First-principles data

r2SCAN+rVV10 gives Ni₃Te₄ in #166 a bulk modulus B of 60 GPa.

DFT (r2SCAN) predicts that CrVON in Pmm2 has a bulk modulus B of 219 GPa.

PET-MAD-S 1.6 (machine-learned potential) predicts that ordered Hf₀.₅Ti₀.₅Nb₄ in #65 has a bulk modulus B of 112 GPa.

DFT (r2SCAN) gives Y₂ScIrS₆ in #14 a bulk modulus B of 96 GPa.

DFT (r2SCAN) predicts that Ca₃Au₂In₃ in #189 has a bulk modulus B of 50 GPa.

r2SCAN+rVV10 predicts that ordered In₀.₂Al₀.₈Sb in #44 has a bulk modulus B of 55 GPa.

r2SCAN+rVV10 predicts that Ba₈As₅Se in #82 has a bulk modulus B of 35 GPa.

r2SCAN+rVV10 gives YCu₂Sb₂O₄Se₂ in #139 a bulk modulus B of 78 GPa.